Calculated properties

rhombohedral Mn1 Ni4 Zn3(01-18) (space group R-3m) by r²SCAN (remark: on (01−18), with the saddle 0.49 eV below the gas) → energy barrier for dissociating gaseous H<sub>2</sub>S on the surface (r²SCAN) 0.00 eV